PET-MAD-S 1.6 (machine-learned potential) gives RaCd2P2 (space group No. 164) a unit cell volume (Z = 1) of 135.8 Å³.
DFT-PBEsol predicts that rutile WO2 (space group No. 136) has a unit cell volume of 65.65 Å³ and a number of formula units Z of 2.
DFT-r2SCAN predicts that Hf3SiO8 (space group No. 215) has a unit cell volume of 124.9 Å³ and a number of formula units Z of 1.
PET-OMAD-S (machine-learned potential) predicts that Hg2STe (space group No. 160) has a unit cell volume (hexagonal axes) of 358.3 Å³, a number of atoms in the cell of 12 and a volume per atom of 29.86 Å³.